DFT results

SrTl<sub>2</sub>Se<sub>2</sub>O<sub>8</sub> (No. 166)
functional: GGA-PBEsol
bulk elastic modulus: 36 GPa